Computed values

When glassy germanium-silicon-tellurium (26 at.% Ge, 23 at.% Si and 51 at.% Te) is calculated with r2SCAN+rVV10 (remark: a learned potential made the glass; this method failed its lab check; its conductivities tend to be low), the Allen–Feldman thermal conductivity κ<sub>AF</sub> at 300 K is 0.138 W/m-K and the thermal diffusivity at 300 K is 0.113 mm²/s.

We ran r2SCAN with HSE06's shift on glassy Hf-Zr-Al-O (cation ratio Hf:Zr:Al = 40:36:24) (remark: a learned potential made the glass) and found that its calculated optical gap E<sub>opt</sub> from Tauc extrapolation is 5.262 eV and its refractive index (633 nm) is 2.081.

We ran r2SCAN+rVV10 and r2SCAN on CdZn2Se3 in Cc (remark: signs depend on the cell's orientation) and found that its d<sub>11</sub> is -1.7 pC/N, its d<sub>12</sub> is 1.8 pC/N, its d<sub>13</sub> is 0.0 pC/N, its d<sub>15</sub> is -1.7 pC/N, its d<sub>24</sub> is -2.0 pC/N and its d<sub>26</sub> is 3.4 pC/N.

When CoPbRh<sub>2</sub> in I4/mmm (shear strain of +4.5% between the [001] and [100] directions) is calculated with optB86b-vdW, the N(E) within ~0.2 eV of E<sub>F</sub> is 1.084 states/eV per atom, the avg. Fermi velocity v<sub>F</sub> is 2.563 10⁵ m/s, the spin polarization around the Fermi energy is -47.90 % and the largest atomic spin magnetic moment is 1.655 μB.

When TaNSe in R-3m is calculated with r2SCAN+rVV10, the per-atom electron population of the occupied Ta(5d) states is 2.9, the Ta 5d-band center vs. VBM (occupied states) is -4.68 eV, the per-atom electron population of the occupied N(2p) states is 4.1, the N 2p-band center vs. VBM (occupied states) is -5.22 eV, the per-atom electron population of the occupied Se(4p) states is 4.3 and the Se 4p-band center vs. VBM (occupied states) is -2.91 eV.

We ran r2SCAN on Ag<sub>3</sub>GaMg<sub>2</sub> in Cmmm and found that its d<sub>NN</sub>(Mg–Ag) is 2.81 Å and its d<sub>NN</sub>(Ag–Ga) is 2.83 Å.

We ran PET-OMat-S (machine-learned potential) on NPdTi<sub>2</sub> in R-3m and found that its K<sub>0</sub> is 175 GPa.

When Na2ScGaS4 in I-4 is calculated with r2SCAN+D3(BJ), the formation energy is -1.51 eV atom⁻¹.

We ran MACE-MPA-0 (machine-learned potential) on Nb4TaMo in P-3m1 and found that its lowest Γ-point phonon frequency excluding acoustic modes (imaginary reported as negative) is 123.6 cm-1.

We ran r2SCAN on cubic antiperovskite Ca<sub>3</sub>NSb and found that its distance to the convex hull is 0.0 meV/atom, its cohesive energy is 4.02 eV atom⁻¹, its ρ<sub>calc</sub> is 3.73 g/cm3 and its formation energy with SOC is -1.298 eV atom⁻¹.

When ordered CaAuIn<sub>0.5</sub>Ga<sub>1.5</sub> in Cm is calculated with r2SCAN, the per-atom electron population of the occupied Au(5d) states is 9.6, the DOS-weighted average of E − E<sub>F</sub> over occupied Au 5d states is -5.17 eV, the per-atom electron population of the occupied In(5s) states is 1.3, the DOS-weighted average of E − E<sub>F</sub> over occupied In 5s states is -5.78 eV, the per-atom electron population of the occupied In(5p) states is 2.4 and the DOS-weighted average of E − E<sub>F</sub> over occupied In 5p states is -2.97 eV.

We ran r2SCAN on Li2CaZnF6 in R3 and found that its formation energy is -3.27 eV atom⁻¹.

When Li2MgSnTe4 in I-4 is calculated with r2SCAN+rVV10, the shear modulus is 10 GPa and the Young's modulus is 28 GPa.

We ran r2SCAN+SOC on Ag3SF in R3 (remark: The undoped crystal's own electrons and holes change the coefficient by 10 μV/K or more up to 10¹⁸ per cm³ at 600 K and up to 10¹⁹ at 900 K, and the second set's often at heavier doping and lower temperature too. Those values, of which some even have their sign reversed, hang on the gap, and on giving electrons and holes the same relaxation time. r2SCAN usually makes a gap too narrow. HSE06 gives these bands a gap of 1.43 eV) and found that its undoped electrical conductivity over relaxation time along the a axis at 600 K is 0.012 ×10¹⁸ per Ω m s, its undoped electrical conductivity over relaxation time along the a axis at 900 K is 0.18 ×10¹⁸ per Ω m s, its undoped electrical conductivity over relaxation time along the c axis at 600 K is 0.012 ×10¹⁸ per Ω m s and its undoped electrical conductivity over relaxation time along the c axis at 900 K is 0.18 ×10¹⁸ per Ω m s.

When Cr<sub>3</sub>Nb<sub>2</sub>Si<sub>3</sub> in Amm2 is calculated with r2SCAN, the average Bader volume of Nb is 15.0 Å³, the average Bader volume of Cr is 11.1 Å³ and the average Bader volume of Si is 16.0 Å³.

We ran r2SCAN+rVV10 shifted to the HSE06 gap on Ca<sub>2</sub>PSbZn in P2<sub>1</sub>/m and found that its n (λ = 589 nm, E at 13° to c) is 3.54, its refractive index at 589 nm in a direction 29° from the a axis is 4.27 and its refractive index along the b axis at 589 nm is 4.33.

When ZnHg3S2Te2 in R3m (on the lattice of CdHg3S2Te2) is calculated with vdW-DF2 (remark: without LO-TO splitting), the highest-frequency Γ mode without LO–TO splitting is 212 cm-1.

We ran B1WC on ordered InAs<sub>0.75</sub>P<sub>0.25</sub> in Cm and found that its calculated band gap is 0.59 eV.

We ran r2SCAN+U on the (11-20) surface of Ga2CrVO6 in R3 (ending in O over 2 O, from the bulk band edges) and found that its surface IP is 5.96 eV.

When the (010) surface of Ba<sub>2</sub>Bi<sub>2</sub>O<sub>2</sub>Te<sub>3</sub> in C2/m (8.7 Å slab) is calculated with optPBE-vdW (remark: doubtful: it includes the strain energy of another functional's geometry), the surface energy is 0.54 J m-2.

When CaPt6Al12 in R-3m is calculated with r2SCAN, the density of electronic states at ε<sub>F</sub> is 0.15 per eV per atom.

When InPd<sub>4</sub>Sn in C2/m is calculated with r2SCAN, the absorption cross section per unit volume of a small sphere in water from 400 to 700 nm is 31 μm²/μm³ and the absorption cross section per unit volume of a small sphere in water from 700 to 1350 nm is 4.8 μm²/μm³.

We ran r2SCAN on Ba<sub>2</sub>Ga<sub>2</sub>LaLuO<sub>8</sub> in P2<sub>1</sub> and found that its ρ<sub>calc</sub> is 7.05 g/cm3, its formation energy with respect to competing phases is 54 meV/atom and its cohesive energy is 5.88 eV atom⁻¹.

We ran r2SCAN+rVV10 on SiC<sub>2</sub>N<sub>4</sub>(100) [Pn-3m] on KLuS<sub>2</sub>(0001) [R-3m] and found that its shortest interatomic distance across the interface is 2.69 Å.

We ran r2SCAN on Ag<sub>2</sub>MgS<sub>4</sub>Ti in I-4 (T = 300 K) and found that its lattice thermal conductivity is 0.64 W/m-K, its lattice contribution to thermal conductivity in the isotopically pure limit is 0.65 W/m-K, its phonon thermal conductivity for a grain size of 100 nm is 0.54 W/m-K, its lattice thermal diffusivity α<sub>L</sub> is 0.39 mm²/s, its constant-volume volumetric heat capacity ρc_v is 1.65 MJ/(m³ K) and its heat-capacity-weighted phonon–phonon linewidth in per cent of frequency is 6.9.

We ran r2SCAN+rVV10 on TaNi<sub>2</sub>(001) [I4/mmm] on Ba<sub>3</sub>TiS<sub>5</sub>(001) [I4/mcm] (remark: this method failed a lab check: work of separation) and found that its work of interfacial separation is 1.33 J m-2.

When Ga<sub>2</sub>In<sub>5</sub> in P4/mbm is calculated with r2SCAN, the R at λ = 450 nm is 92 %, the R at λ = 550 nm is 92 %, the R at λ = 633 nm is 92 % and the R at λ = 650 nm is 92 %.

When the As–H complex (As<sub>Ge</sub>–H<sub>i</sub>) in rutile GeO<sub>2</sub> is calculated with r2SCAN, the binding energy for (As<sub>Ge</sub>–H<sub>i</sub>)<sup>••</sup> from As<sub>Ge</sub><sup>•</sup> + H<sub>i</sub><sup>•</sup> (positive = bound) is -0.37 eV and the binding energy for (As<sub>Ge</sub>–H<sub>i</sub>)<sup>×</sup> from As<sub>Ge</sub>′ + H<sub>i</sub><sup>•</sup> (positive = bound) is 0.83 eV.

We ran r2SCAN+rVV10 on Cl<sub>4</sub>LiRbSn in P2<sub>1</sub>/m and found that its calculated band gap is 3.80 eV.

We ran r2SCAN-L on Ga at the Pd position (Ga<sub>Pd</sub>) (site 2 of 2) in AlPd<sub>2</sub> in Pnma (1/16 substitution) (remark: doubtful: it includes the strain energy of another functional's geometry) and found that its substitutional energy is 0.48 eV.

When Ag<sub>5</sub>Fe<sub>4</sub> in I4/mmm is calculated with LDA, the net spin moment is 1.16 μ_B/atom.

We ran HSEsol on CaCoGaLa in F-43m (remark: not the ground state) and found that its N(E) within ~0.2 eV of E<sub>F</sub> is 0.473 states/eV per atom, its spin polarization around the Fermi energy is 18.60 %, its G<sub>H</sub> is 29.76 GPa, its modulus of elasticity (Hill average) is 74.24 GPa, its C<sub>11</sub> is 75.38 GPa and its C<sub>12</sub> is 35.73 GPa.